Calculated properties

crystal; space group; case; method; remark; result
RbSc5Te8; C2/m, #12; -; r2SCAN with spin–orbit coupling; The undoped crystal's own electrons and holes change the coefficient by 10 μV/K or more up to 10¹⁹ per cm³ at 600 K and up to 10¹⁹ at 900 K, and the second set's often at heavier doping and lower temperature too. Those values hang on the gap, and on giving electrons and holes the same relaxation time. r2SCAN usually makes a gap too narrow. HSE06 gives these bands a gap of 0.71 eV; "S (undoped, highest-σ direction, 300 K) 273 μV/K; S (undoped, highest-σ direction, 600 K) 95 μV/K; S (undoped, highest-σ direction, 900 K) 42 μV/K; zero-doping Seebeck coefficient at 300 K in the second most conductive principal direction 241 μV/K; zero-doping Seebeck coefficient at 600 K in the second most conductive principal direction 199 μV/K; zero-doping Seebeck coefficient at 900 K in the second most conductive principal direction 167 μV/K"
Ni4BP; C2/c, #15; -; DFT-r2SCAN; -; "mean Bader effective charge QB of Ni 0.15 e; mean Bader effective charge QB of B -0.21 e; mean Bader effective charge QB of P -0.38 e"
SrTiF6·2H2O; P2_1/c, #14; -; DFT-r2SCAN; -; heat capacity per unit mass at constant volume and 298 K 0.842 kJ/(kg K)
Ti5Ru6Sb; Immm; neutral Ru vacancy (next to 6 Ru, 2 Sb and 6 Ti), 24-atom cell; DFT-r2SCAN; doubtful: the average over energy may be far from the value at the Fermi level itself, and can even change the other way; electronic DOS in a window of about ±0.4 eV centered on the Fermi energy 0.231 states/eV per atom